Within r2SCAN meta-GGA, a (110)-oriented Cu7Ag2 surface (space group I4/mmm) (5.8 Å thick film) is found to have an average nearest-neighbor distance of 2.475 Å, a film thickness (nucleus to nucleus) of 4.099 Å and a shortest interatomic contact of 2.378 Å.